Compound	Space group	Functional	Result
Ga₄Pt₃MgBa₂	P4̄m2	r2SCAN meta-GGA	energy above the convex hull 105 meV/atom; cohesive energy per atom 4.15 eV/atom; density of states at the Fermi level 0.62 per eV per atom; γ_band 14.6 mJ/(mol K²); mass per unit volume 8.86 g/cm^3; formation energy with SOC -0.717 eV/atom
ZnNbTa	Cmme	r2SCAN meta-GGA	energy above the convex hull 107 meV/atom; cohesive energy per atom 5.31 eV/atom; density of states at the Fermi level 0.77 per eV per atom; γ_band 5.43 mJ/(mol K²); mass per unit volume 11.15 g/cm^3; formation energy with SOC -0.024 eV/atom
SnZr₃C	Cmcm	r2SCAN meta-GGA	energy above the convex hull 0.0 meV/atom; cohesive energy per atom 6.38 eV/atom; density of states at the Fermi level 0.48 per eV per atom; γ_band 5.70 mJ/(mol K²); mass per unit volume 7.06 g/cm^3; formation energy with SOC -0.793 eV/atom
Sr2LaAl9	R-3m	r2SCAN meta-GGA	energy above the convex hull 41 meV/atom; cohesive energy per atom 3.62 eV/atom; density of states at the Fermi level 0.44 per eV per atom; γ_band 12.6 mJ/(mol K²); mass per unit volume 3.57 g/cm^3
Ag₂TeSe₄	Pbam	r²SCAN+rVV10	energy above the convex hull 89 meV/atom; cohesive energy per atom 2.79 eV/atom; density of states at the Fermi level 0.50 per eV per atom; γ_band 8.26 mJ/(mol K²); mass per unit volume 6.36 g/cm^3; formation energy with SOC 0.015 eV/atom
Al₂TiSc	P4/mmm	r2SCAN meta-GGA	energy above the convex hull 24 meV/atom; cohesive energy per atom 4.41 eV/atom; density of states at the Fermi level 0.47 per eV per atom; γ_band 4.48 mJ/(mol K²); mass per unit volume 3.41 g/cm^3
Rh₅Sr₂B₂	R3̄m	r2SCAN meta-GGA	energy above the convex hull 0.0 meV/atom; cohesive energy per atom 5.30 eV/atom; density of states at the Fermi level 0.62 per eV per atom; γ_band 13.14 mJ/(mol K²); mass per unit volume 8.38 g/cm^3
Pt₂PdLa₄	C2/m	r2SCAN meta-GGA	energy above the convex hull 59 meV/atom; cohesive energy per atom 5.40 eV/atom; density of states at the Fermi level 0.62 per eV per atom; γ_band 10.29 mJ/(mol K²); mass per unit volume 8.30 g/cm^3; formation energy with SOC -0.924 eV/atom
Ga₃Sr₂Ge	Pmm2	r2SCAN meta-GGA	energy above the convex hull 5 meV/atom; cohesive energy per atom 3.31 eV/atom; density of states at the Fermi level 0.26 per eV per atom; γ_band 3.66 mJ/(mol K²); mass per unit volume 5.02 g/cm^3
Ru₄EuLaSi₄	P4/mmm	r2SCAN meta-GGA	energy above the convex hull 3 meV/atom; cohesive energy per atom 5.88 eV/atom; density of states at the Fermi level 0.65 per eV per atom; γ_band 15.2 mJ/(mol K²); mass per unit volume 7.59 g/cm^3
RhIrCuGa	F-43m	r2SCAN meta-GGA	energy above the convex hull 86 meV/atom; cohesive energy per atom 5.12 eV/atom; density of states at the Fermi level 0.83 per eV per atom; γ_band 7.80 mJ/(mol K²); mass per unit volume 13.48 g/cm^3; formation energy with SOC -0.286 eV/atom
BaCuZn2	R-3m	r2SCAN meta-GGA	energy above the convex hull 17 meV/atom; cohesive energy per atom 2.40 eV/atom; density of states at the Fermi level 0.63 per eV per atom; γ_band 5.92 mJ/(mol K²); mass per unit volume 5.88 g/cm^3
Mg3PtAl3Si2	P-62m	r2SCAN meta-GGA	energy above the convex hull 0.0 meV/atom; cohesive energy per atom 3.88 eV/atom; density of states at the Fermi level 0.19 per eV per atom; γ_band 3.96 mJ/(mol K²); mass per unit volume 4.36 g/cm^3; formation energy with SOC -0.439 eV/atom
Hf₃N	P6₃22	r2SCAN meta-GGA	energy above the convex hull 0.0 meV/atom; cohesive energy per atom 7.02 eV/atom; density of states at the Fermi level 0.24 per eV per atom; γ_band 2.28 mJ/(mol K²); mass per unit volume 13.13 g/cm^3; formation energy with SOC -1.052 eV/atom
AgPd₂Y₂	P4/mbm	r2SCAN meta-GGA	energy above the convex hull 3 meV/atom; cohesive energy per atom 4.61 eV/atom; density of states at the Fermi level 0.53 per eV per atom; γ_band 6.20 mJ/(mol K²); mass per unit volume 7.72 g/cm^3
LaCaBa	P4/nmm	r2SCAN meta-GGA	energy above the convex hull 34 meV/atom; cohesive energy per atom 2.65 eV/atom; density of states at the Fermi level 0.98 per eV per atom; γ_band 6.90 mJ/(mol K²); mass per unit volume 3.60 g/cm^3
Sc3Pt3CuGe2	P-62m	r2SCAN meta-GGA	energy above the convex hull 22 meV/atom; cohesive energy per atom 5.57 eV/atom; density of states at the Fermi level 0.43 per eV per atom; γ_band 9.18 mJ/(mol K²); mass per unit volume 10.31 g/cm^3; formation energy with SOC -1.028 eV/atom
Al₂IrRh	Fm3̄m	r2SCAN meta-GGA	energy above the convex hull 0.0 meV/atom; cohesive energy per atom 6.04 eV/atom; density of states at the Fermi level 0.29 per eV per atom; γ_band 2.76 mJ/(mol K²); mass per unit volume 10.88 g/cm^3; formation energy with SOC -1.091 eV/atom
ordered Hf₂In₀.₅Al₀.₅C	P3̄m1	r2SCAN meta-GGA	energy above the convex hull 27 meV/atom; cohesive energy per atom 6.63 eV/atom; density of states at the Fermi level 0.26 per eV per atom; γ_band 2.44 mJ/(mol K²); mass per unit volume 10.7 g/cm^3; formation energy with SOC -0.795 eV/atom
V₄SrS₇	P2₁/c	r2SCAN meta-GGA	energy above the convex hull 37 meV/atom; cohesive energy per atom 4.83 eV/atom; density of states at the Fermi level 0.26 per eV per atom; γ_band 7.3 mJ/(mol K²); mass per unit volume 3.76 g/cm^3
Cu₄RhZr₅	P4/mmm	r2SCAN meta-GGA	energy above the convex hull 59 meV/atom; cohesive energy per atom 5.20 eV/atom; density of states at the Fermi level 0.67 per eV per atom; γ_band 15.8 mJ/(mol K²); mass per unit volume 7.76 g/cm^3
GaHf₂N	R3m	r2SCAN meta-GGA	energy above the convex hull 67 meV/atom; cohesive energy per atom 6.28 eV/atom; density of states at the Fermi level 0.31 per eV per atom; γ_band 2.92 mJ/(mol K²); mass per unit volume 11.86 g/cm^3; formation energy with SOC -1.194 eV/atom
Pt₃B	P6₃22	r2SCAN meta-GGA	energy above the convex hull 51 meV/atom; cohesive energy per atom 5.99 eV/atom; density of states at the Fermi level 0.32 per eV per atom; γ_band 3.00 mJ/(mol K²); mass per unit volume 18.13 g/cm^3; formation energy with SOC -0.149 eV/atom
Nb₂CS MAX phase	-	r2SCAN meta-GGA	energy above the convex hull 18 meV/atom; cohesive energy per atom 6.80 eV/atom; density of states at the Fermi level 0.44 per eV per atom; γ_band 4.12 mJ/(mol K²); mass per unit volume 6.91 g/cm^3